{"compound": "Fr2KInBr6", "space_group": "Fm-3m", "method": "r2SCAN+rVV10", "distance to the convex hull [meV per atom]": 8, "crystal density [g/cm³]": 4.75, "formation enthalpy with spin-orbit coupling [eV atom⁻¹]": -1.641}
{"compound": "monoclinic InAlTe₃", "space_group": "Cc, #9", "system": "point defect Si_Al, in the growth that favours it most", "method": "r2SCAN+rVV10 with HSE06 band edges", "midgap formation energy [eV]": 0.97}
{"compound": "Sr2Pd5Sn4", "space_group": "Fmmm", "system": "119Sn Mössbauer spectrum", "method": "r2SCAN meta-GGA", "chemical isomer shift of tin relative to SnO₂ or CaSnO₃ [mm/s]": 1.85, "Mössbauer quadrupole splitting of tin [mm/s]": 1.38, "electric field gradient (EFG) Vzz at tin nuclei [×10²¹ V/m²]": -15.7, "electric field gradient asymmetry η at the tin nucleus": 0.63}
{"compound": "triclinic RuSi₄P₄", "space_group": "P1, #1", "system": "point defect As_P, site 1a at 0.34 0.23 0.76, in the growth that favours it most", "method": "r2SCAN with HSE06 band edges", "midgap formation energy [eV]": 0.10}